Calculated properties

Formula, Space group, System, Method, Remark, Result
CuNi3V4Te8, No. 6, "double counting: fixed, bands: pbesol, kelvin: 600", PBEsol+DMFT at 600 K with a fixed double counting, -, magnetic-ion PDOS normalized to the total DOS at the poorer DMFT gap edge (0 when the gap is absent or determined by a wide band) 0.00 %; electronic heat capacity coefficient by DMFT 59 mJ/(mol K²)
antiperovskite Ti3InC, Pm-3m, -, r2SCAN, -, constant-volume heat capacity at 50 K 19.0 J/(mol K); constant-volume heat capacity at 100 K 55.0 J/(mol K); constant-volume heat capacity at 200 K 89.5 J/(mol K); constant-volume heat capacity at 298 K 104.5 J/(mol K); constant-volume heat capacity at 600 K 118.5 J/(mol K); constant-volume heat capacity at 1000 K 122.5 J/(mol K)
NaBaP, No. 189, element: Ba, "r2SCAN+rVV10, harmonic", -, "upper-to-lower edge frequency ratio of the lowest phonon band gap (r2SCAN, 1 if no gap) 1.13; zero-point vibrational energy (ZPVE) from the r2SCAN meta-GGA 26.2 meV per atom; vibrational contribution to the entropy at 298 K using the r²SCAN functional 112.8 J/(mol K); mean vibration frequency of barium atoms with the r²SCAN meta-GGA 82 cm^-1; ⟨F⟩_Ba (r²SCAN) 63 N/m; 1D u_rms(Ba) at 0 K (r2SCAN) 0.0414 Å"
Ba2CoGa, No. 160, on the lattice of Ba2PtGa, PBEsol+DMFT, -, coefficient of the T-linear term in the electronic heat capacity 10.328 mJ/(mol K²)
Sr2AgAu3Al4, No. 115, -, r2SCAN, -, energy above the convex hull 2 meV per atom; cohesive energy 3.71 eV per atom; total density of states (TDOS) at EF 0.45 per eV per atom; unrenormalised electronic heat capacity coefficient 10.5 mJ/(mol K²); ρ_calc 7.65 g/cm^3; DFT+SOC formation energy -0.626 eV per atom
Er5Bi3, No. 62, -, r2SCAN+rVV10, 4f levels left out, energy above the convex hull 0.0 meV per atom; total density of states (TDOS) at EF 0.63 per eV per atom; unrenormalised electronic heat capacity coefficient 11.92 mJ/(mol K²); ρ_calc 10.89 g/cm^3; DFT+SOC formation energy -0.806 eV per atom
TaRu3Co2Al4, Amm2, -, PBEsol+DMFT, -, coefficient of the T-linear term in the electronic heat capacity 11.41 mJ/(mol K²)
Sr2Pt2Ga3Sn, No. 8, -, r2SCAN, -, energy above the convex hull 41 meV per atom; cohesive energy 4.14 eV per atom; total density of states (TDOS) at EF 0.41 per eV per atom; unrenormalised electronic heat capacity coefficient 7.68 mJ/(mol K²); ρ_calc 8.26 g/cm^3; DFT+SOC formation energy -0.790 eV per atom
SrRuRhSi2, No. 119, "(100) face, 4.2 Å film", PBEsol+DMFT, -, coefficient of the T-linear term in the electronic heat capacity 10.330 mJ/(mol K²)
SrGaO3, No. 221, -, "r2SCAN, quasi-harmonic to first order, at constant pressure, with the electrons' part, if any", -, r2SCAN-calculated heat capacity Cp at 300 K 111.0 J/(mol K)
AgIn with Au on 3 of 10 Ag sites, -, -, r2SCAN, it fails the test of stability, volume change relative to the constituent elements -2.32 %; formation energy (E_form) -0.0638 eV/atom; ΔE vs. competing phases 0.10 eV/atom
"amorphous Si–C–N–H (67 at.% Si, 6 at.% C, 7 at.% N and 20 at.% H, 2.205 g/cc)", -, -, r2SCAN+rVV10, a learned potential made the glass; the alloy has partly unmixed, S_vib at T = 300 K 1.95 k_B per atom; ZPVE 109 meV per atom
YInSeS, R3m, -, r2SCAN+rVV10, -, phonon entropy at 50 K 31.6 J/(mol K); phonon entropy at 100 K 72.0 J/(mol K); phonon entropy at 200 K 129.6 J/(mol K); phonon entropy at 298 K 166.8 J/(mol K); phonon entropy at 600 K 234.8 J/(mol K); phonon entropy at 1000 K 285.6 J/(mol K)
Ir3Zn2Si, Cmmm, -, r2SCAN, -, energy above the convex hull 0.0 meV per atom; cohesive energy 5.29 eV per atom; total density of states (TDOS) at EF 0.17 per eV per atom; unrenormalised electronic heat capacity coefficient 2.40 mJ/(mol K²); ρ_calc 15.38 g/cm^3; DFT+SOC formation energy -0.431 eV per atom
CrRuFe2, No. 123, +0.8% uniaxial strain along [110], PBEsol+DMFT, -, coefficient of the T-linear term in the electronic heat capacity 20.376 mJ/(mol K²)
Pd6AgAu3, P21/m, -, r2SCAN, -, energy above the convex hull 28 meV per atom; cohesive energy 3.83 eV per atom; total density of states (TDOS) at EF 0.82 per eV per atom; unrenormalised electronic heat capacity coefficient 19.4 mJ/(mol K²); ρ_calc 13.92 g/cm^3; DFT+SOC formation energy -0.065 eV per atom